| compound | space group | functional | result |
|---|---|---|---|
| C3H3IO2 | Cmce, no. 64 | r²SCAN+rVV10 | shortest H–O bond length 1.01 angstrom; shortest C–H bond length 1.08 angstrom; shortest C–O bond length 1.24 angstrom; shortest C–I bond length 2.07 angstrom |
| C15H12N2O3 | P21, no. 4 | r²SCAN+rVV10 | K/G 2.14; longitudinal elastic wave velocity (vl) 3.56 km/s; transverse wave speed cT 1.91 km/s; mean sound speed 2.13 km/s; characteristic Debye temperature Θ 296 K; κL,min 0.89 W m-1 K-1 |